{"compound": "ordered K0.25Rb0.75ClF", "space_group": "Amm2, No. 38", "method": "PET-MAD-S 1.6 (machine-learned potential)", "unit cell volume (24 atoms) [Å³]": 577.0}
{"compound": "In4B3N6P", "space_group": "R3m", "method": "DFT (PBEsol)", "unit cell volume (hexagonal axes, 42 atoms) [Å³]": 511.4}
{"compound": "Sc5ZrCo4 intermetallic", "space_group": "P4/mmm, No. 123", "method": "r2SCAN meta-GGA", "unit cell volume [Å³]": 179.2, "number of formula units Z": 1}
{"compound": "RbAsTe2", "space_group": "R3m, No. 160", "method": "DFT (PBEsol)", "unit cell volume (hexagonal axes) [Å³]": 393.8, "number of atoms in the cell": 12}
{"compound": "SrF (strontium monofluoride)", "space_group": "P4/nmm, No. 129", "method": "r2SCAN+rVV10", "unit cell volume [Å³]": 106.6, "number of formula units Z": 2, "volume per atom [Å³]": 26.66}
{"compound": "CaMgPd2", "space_group": "P4/mmm", "method": "r2SCAN meta-GGA", "unit cell volume [Å³]": 74.08, "number of atoms in the cell": 4}
{"compound": "MoIr intermetallic", "space_group": "P-6m2, No. 187", "method": "rSCAN", "unit cell volume [Å³]": 29.61, "number of atoms in the cell": 2}
{"compound": "rhombohedral sodium niobate", "space_group": "R3c, No. 161", "method": "DFT-LDA", "unit cell volume (hexagonal axes) [Å³]": 345.4, "number of atoms in the cell": 30, "volume per atom [Å³]": 11.51}
{"compound": "La2HfO5", "space_group": "P21/c", "method": "r2SCAN meta-GGA", "unit cell volume [Å³]": 450.2, "number of atoms in the cell": 32}
{"compound": "In5AlP5Sb", "space_group": "P3m1, No. 156", "method": "PET-OMat-S (machine-learned potential)", "unit cell volume (12 atoms) [Å³]": 322.6}
{"compound": "vanadium gold tin carbide V4AuSnC2", "space_group": "P-6m2, No. 187", "method": "rVV10", "unit cell volume (8 atoms) [Å³]": 107.0}
{"compound": "delafossite copper indium oxide", "space_group": "R-3m, No. 166", "method": "r2SCAN+U", "unit cell volume (hexagonal axes, Z = 3) [Å³]": 164.4}